Cs$_{4}$PuF$_{7}$ in C2/m, No. 12 was studied in r2SCAN shifted to the HSE06 gap, where its n$_{b}$(589 nm) equals 1.47, its n(589 nm) nearly ⊥ ab equals 1.48 and its real part of the refractive index at 589 nm with the electric field 8° off the a axis equals 1.49.

Within r2SCAN shifted to the HSE06 gap, K$_{2}$(H$_{6}$TeO$_{6}$)(SeO$_{4}$) in C2/c, No. 15 is found to have a n$_{b}$(589 nm) of 1.59, a n(589 nm) nearly ⊥ ab of 1.60 and a real part of the refractive index at 589 nm with the electric field 5° off the a axis of 1.61.

Ca$_{2}$Ag$_{5}$F$_{12}$ in P$\bar{1}$, No. 2 was studied in r2SCAN shifted to the HSE06 gap, where its real part of the refractive index at 589 nm with the electric field 39° off the a axis equals 2.15, its refractive index at 589 nm for light polarized at 19° to b equals 1.92 and its RI at 589 nm (20° from the c axis) equals 1.99.

When ZnGeN2 (Pna21) is measured, the refractive index is 2.34 (film, at 632.8 nm, in the basal plane, TM guided mode, assumed to be n_y) and the refractive index is 2.46 (film, at 632.8 nm, along c, ellipsometry). orthorhombic ZnGeN2 in Pna21 was studied in r2SCAN shifted to the HSE06 gap, where its a-axis refractive index at 589 nm equals 2.30, its n$_{b}$(589 nm) equals 2.30 and its refractive index along the c axis at 589 nm equals 2.32.

TlPuGe$_{2}$Br$_{8}$ in P$\bar{1}$, No. 2 was studied in r2SCAN+rVV10 shifted to the HSE06 gap, where its real part of the refractive index at 589 nm with the electric field 41° off the a axis equals 2.01, its RI at 589 nm (14° from the c axis) equals 2.09 and its refractive index at 589 nm for light polarized at 39° to b equals 2.13.

YMgB$_{5}$O$_{10}$ in P2$_{1}$/c, No. 14 was studied in r2SCAN shifted to the HSE06 gap, where its real part of the refractive index at 589 nm with the electric field 20° off the a axis equals 1.70, its n$_{b}$(589 nm) equals 1.71 and its RI at 589 nm (60° from the c axis) equals 1.73.

Na$_{2}$In$_{2}$ZrS$_{6}$ in C2/m, No. 12 was studied in r2SCAN shifted to the HSE06 gap, where its RI (λ = 589 nm, ⊥ ab plane) equals 2.41, its a-axis refractive index at 589 nm equals 2.83 and its n$_{b}$(589 nm) equals 2.86.

NpHO in R$\bar{3}$m, No. 166 was studied in r2SCAN shifted to the HSE06 gap, where its n(E ⊥ c) at 589 nm equals 3.72 and its refractive index along the c axis at 589 nm equals 4.02.